## YInN2 (R-3m)
PET-OMat-S+D3(BJ) (machine-learned potential) results
elastic constant C44: 91.60 GPa
Poisson's ratio (Hill average): 0.250
longitudinal speed of sound in a polycrystal: 6.427 km/s
transverse speed of sound in a polycrystal: 3.710 km/s
elastic Debye temperature: 514.5 K